Within r²SCAN, from the optical spectrum, La4Al3O10 (space group I4/mmm) is found to have a Drude plasma energy ħω_p of 1.59 eV.